{"formula": "Ba2GaSbS5", "sg": "Pnma", "case": "absolute temperature 600 K", "xc": "r2SCAN+rVV10", "size of cubic forces relative to harmonic forces in per cent for classical thermal motion": 28, "percent of heat-carrying phonon scattering due to four-phonon processes": 8, "wave-like tunneling share of κ_L in percent": 23}
{"formula": "lanthanum(III) selenide", "sg": "Pnma", "case": "absolute temperature 300 K", "xc": "r2SCAN+rVV10", "size of cubic forces relative to harmonic forces in per cent for classical thermal motion": 17, "percent of heat-carrying phonon scattering due to four-phonon processes": 7, "wave-like tunneling share of κ_L in percent": 8}